* rhombohedral FeCu3Na4O8 in R-3m, #166, temperature: 300, mass of: Fe, mass: 12.0: Boltzmann equation in r2SCAN+U, with Fe's mass set to 12 (remark: without scattering by spins) mean lattice thermal conductivity at 300 K by the Boltzmann equation in r2SCAN+U, with one element's mass changed 12.70 W/(m K), lattice thermal conductivity in its best direction at 300 K by the Boltzmann equation in r2SCAN+U, with one element's mass changed 14.52 W/(m K), lattice thermal conductivity in its worst direction at 300 K by the Boltzmann equation in r2SCAN+U, with one element's mass changed 9.06 W/(m K), ratio of the best direction's lattice thermal conductivity to the worst's at 300 K by the Boltzmann equation in r2SCAN+U, with one element's mass changed 1.60, mean lattice thermal conductivity with one isotope of each element at 300 K by the Boltzmann equation in r2SCAN+U, with one element's mass changed 12.80 W/(m K), lattice thermal conductivity along a at 300 K by the Boltzmann equation in r2SCAN+U, with one element's mass changed 14.52 W/(m K)